Calculated properties

At the r2SCAN meta-GGA level, ZrCuAl (space group Imma) shows a density of 6.20 g/cm³, a decomposition energy (negative if stable) of 17 meV per atom, an atomisation energy per atom of 4.85 eV atom⁻¹ and a total density of states (TDOS) at EF of 0.51 per eV per atom.

At the r²SCAN+rVV10 level, orthorhombic Sm-Co-Ga compound SmCoGa4 (space group Cmcm, No. 63) shows a density of 7.98 g/cm³, a decomposition energy (negative if stable) of 10 meV per atom and a total density of states (TDOS) at EF of 0.32 per eV per atom.

According to r2SCAN meta-GGA, monoclinic Ba10 Cu2 Nb15 O50 Rb3 (space group Pm, No. 6) has a density of 5.32 g/cm³, a decomposition energy (negative if stable) of 28 meV per atom and an atomisation energy per atom of 6.32 eV atom⁻¹.

According to r2SCAN meta-GGA, tetragonal K1 La2 Na1 O8 V2 (space group P4mm, No. 99) has a density of 5.03 g/cm³, a decomposition energy (negative if stable) of 47 meV per atom and an atomisation energy per atom of 5.94 eV atom⁻¹.

At the r2SCAN meta-GGA level, Fe35Ni30B35 amorphous alloy (at.%) (remark: a learned potential made the glass) shows a density of 7.37 g/cm³.

According to r2SCAN meta-GGA, Fe48Co22Si19B11 amorphous alloy (at.%) (remark: a learned potential made the glass) has a density of 7.07 g/cm³.

According to r²SCAN+rVV10, Ba6Zn2Ga (space group Fmmm) has a density of 4.45 g/cm³, a decomposition energy (negative if stable) of 0 meV per atom and a total density of states (TDOS) at EF of 0.85 per eV per atom.

According to r2SCAN meta-GGA, cubic La-Tl compound La3Tl (space group Pm-3m, No. 221) has a density of 7.88 g/cm³, a decomposition energy (negative if stable) of 3 meV per atom, an atomisation energy per atom of 3.79 eV atom⁻¹ and a total density of states (TDOS) at EF of 1.13 per eV per atom.

According to r2SCAN meta-GGA, hexagonal Ba-Sr-Zn-In compound Ba3Sr3Zn2In (space group P-62m, No. 189) has a density of 4.13 g/cm³.

According to r²SCAN+rVV10, a-(SiO2)0.907(B2O3)0.06(P2O5)0.033 (remark: a learned potential made the glass) has a density of 2.194 g/cm³, a Young modulus of 57.888 GPa, a mean cationic coordination number ⟨CN⟩ of 3.892, an average nearest-neighbor bond length of 1.596 Å and a formation energy of -2.868 eV atom⁻¹.

According to r2SCAN meta-GGA, orthorhombic Fe-Ga-Al compound FeGaAl (space group Pmmm, No. 47) has a density of 5.46 g/cm³, a decomposition energy (negative if stable) of 12 meV per atom, an atomisation energy per atom of 3.87 eV atom⁻¹ and a total density of states (TDOS) at EF of 0.09 per eV per atom.

According to r2SCAN meta-GGA, SnSi7Ge2 (space group Cm) has a density of 3.495 g/cm³, an average distance from each atom to its closest neighbor of 2.382 Å, a lattice parameter along the a axis of 20.56 Å, a b lattice parameter of 3.952 Å, a c of 5.598 Å and a conventional-cell β of 105.8 degrees.